Simulation summary

1. BaCuScS3 (Cmcm): HSE06 hybrid DFT unit cell volume (24 atoms) 513.1 Å³
2. Cu (copper): r2SCAN meta-GGA unit cell volume (4 atoms) 45.98 Å³, volume per atom 11.49 Å³